DFT results

Q: What does PW91 give for Fe6CoPt (Amm2) (remark: another spin order may be lower)?
A: The total spin moment per formula unit is 18.04 μB.

Task: estimate the r2SCAN result for BaTe2O6 (Cmcm).
Answer: total spin moment per formula unit 0.00 μB

Task: estimate the r2SCAN+rVV10 result for CaGaGeH (No. 156).
Answer: total spin moment per formula unit 0.00 μB

Q: What does r2SCAN+rVV10 give for rock-salt TlCl (Fm-3m)?
A: The total spin moment per formula unit is 0.00 μB.

Q: What does r2SCAN give for Gd3Ni7B2 (No. 194)?
A: The total spin moment per formula unit is 7.18 μB.

Q: What does r2SCAN give for RaBa2(O2)3 (No. 139)?
A: The total spin moment per formula unit is 0.00 μB.

Task: estimate the PBEsol+SOC result for Ba3Fe2PbSe9 (P-3m1) (remark: another spin order may be lower).
Answer: total spin moment per formula unit 5.92 μB

Task: estimate the r2SCAN result for Pt3AlO2 (P-3m1) (remark: the magnetic order is undecided).
Answer: total spin moment per formula unit 0.43 μB

Q: What does HSE06 give for MnV2O6 (C2/m)?
A: The total spin moment per formula unit is 5.00 μB.

Q: What does r2SCAN give for V2CS2 (No. 166)?
A: The total spin moment per formula unit is 0.00 μB.

Task: estimate the r2SCAN+rVV10 result for Ca2Y2Sb2O (No. 139).
Answer: total spin moment per formula unit 0.00 μB

Task: estimate the r2SCAN+rVV10 result for BiTe2O5Br (No. 123).
Answer: total spin moment per formula unit 0.00 μB

Task: estimate the r2SCAN+D4 result for AlBr3 (aluminum bromide) (No. 14).
Answer: total spin moment per formula unit 0.00 μB

Task: estimate the r2SCAN result for TiMnMoO7 (No. 2) (remark: another spin order may be lower).
Answer: total spin moment per formula unit 3.0 μB

Task: estimate the r2SCAN result for Na2RhGaH6 (No. 225).
Answer: total spin moment per formula unit 0.00 μB

Task: estimate the optB88-vdW+SOC result for La2CoNiO6 (No. 148).
Answer: total spin moment per formula unit 2.21 μB

Task: estimate the r2SCAN result for trirutile-type LiV2F6.
Answer: total spin moment per formula unit 5.00 μB

Task: estimate the r2SCAN+rVV10 result for Rb2K2MgP2 (No. 166).
Answer: total spin moment per formula unit 0.00 μB

Task: estimate the r2SCAN+rVV10 result for α-quartz silica.
Answer: total spin moment per formula unit 0.00 μB

Task: estimate the r2SCAN result for YInTiO5 (No. 15).
Answer: total spin moment per formula unit 0.00 μB

Task: estimate the WC result for Mn2Fe3Pt2Ni3 (P4/mmm) (remark: doubtful; another spin order may be lower).
Answer: total spin moment per formula unit 4.68 μB

Task: estimate the r2SCAN+U result for LiCr2(PO4)3 (No. 9).
Answer: total spin moment per formula unit 4.00 μB

Task: estimate the r2SCAN result for CsLuHf2O6 (No. 162).
Answer: total spin moment per formula unit 0.00 μB

Q: What does r2SCAN give for CrRu3 (No. 194)?
A: The total spin moment per formula unit is 0.8 μB.